HSE06 gives Sn₂Ni₃Li₅O₁₀ (P1̄, No. 2) a calculated least direct gap of 1.53 eV and a calculated band gap with spin-orbit coupling of 1.38 eV.